Simulation summary

With DFT-r2SCAN, we obtain for LaCu2 (P6/mmm) a unit cell volume of 61.92 Å³, a number of atoms in the cell of 3 and a volume per atom of 20.64 Å³.
Calculations on CuAu-ordered copper indium disulfide (P-4m2) with PET-OMat-S (machine-learned potential) yield a unit cell volume of 86.91 Å³ and a number of atoms in the cell of 4.